Compound  Symmetry  System  Method  Result
Ag3Cd  Pm-3m  -  r2SCAN  K0 96 GPa
FrEuI3  Cmcm  -  r2SCAN+rVV10  energy above the hull (EAH) 0.0 meV per atom; crystal density 5.41 g/cm³; formation enthalpy with spin-orbit coupling -1.812 eV atom⁻¹
HfCoGa5  P4/mmm  -  r2SCAN  mean ε2 over 800–2500 nm (interband only, no Drude term) 25
SnTe (stannous telluride)  R3m  valence-band holes  HSE06 + spin-orbit coupling  (S²σ/τ)_max at T = 300 K 29 ×10¹⁰ W/(m K² s); (S²σ/τ)_max at T = 600 K 89 ×10¹⁰ W/(m K² s); (S²σ/τ)_max at T = 900 K 150 ×10¹⁰ W/(m K² s)